Calculated properties

HSE06 run on Ag2GaAlO4 (P-3m1), O vacancy, site 2d at 1/3 2/3 0.08 (remark: further charges may be stable) finished: charge-state transition level (+2/+1) referenced to the VBM = 1.00 eV, charge-state transition level (+2/+1) under the CBM = 1.43 eV, charge-state transition level (+1/0) referenced to the VBM = 1.37 eV, donor ionization energy (+1/0) = 1.05 eV
PET-OMat-S (machine-learned potential) run on In3AlSbAs3 (Cm) finished: lowest zone-center optical phonon frequency (negative if imaginary) = 37.42 cm^-1